Calculations on ordered Si<sub>0.5</sub>Ge<sub>0.5</sub> in P-6m2 ((0001) in-plane biaxial strain of +1%) with r2SCAN yield an E<sub>strain</sub> of 2.672 meV atom⁻¹ and an average in-plane stress (tensile positive) of 2.104 GPa.
Calculations on TlVAsI<sub>6</sub> in P312 with r²SCAN+U+rVV10 yield an electric field gradient V<sub>zz</sub> at Tl of -3.67 ×10²¹ V/m², a thallium electric field gradient (EFG) asymmetry parameter of 0.00, an electric field gradient V<sub>zz</sub> at V of 0.25 ×10²¹ V/m², a vanadium electric field gradient (EFG) asymmetry parameter of 0.00, an absolute value of eQV_zz/h at the vanadium nucleus of 0.311 MHz and a highest nuclear quadrupole resonance frequency of vanadium of 0.067 MHz.
Calculations on magnesium pyrovanadate (Mg<sub>2</sub>V<sub>2</sub>O<sub>7</sub>) in C2/m with r2SCAN yield an enthalpy of formation of -2.77 eV per atom. Experiment gives Mg2V2O7 (phase not stated) a formation enthalpy of -2842.2 kJ/mol (298 K).
Calculations on strontium monouranate (SrUO<sub>4</sub>) in Pbcm (calculated at 300 K) with r2SCAN yield a lattice heat conductivity of 2.1 W/m-K, a lattice thermal conductivity κ<sub>pure</sub> of isotopically pure material of 2.1 W/m-K, a lattice thermal conductivity at a grain size of 100 nm of 1.9 W/m-K, a lattice thermal diffusivity α<sub>L</sub> of 0.92 mm²/s, a C<sub>V</sub> of 2.29 MJ/(m³ K) and a heat-capacity-weighted anharmonic linewidth-to-frequency ratio in percent of 4.1.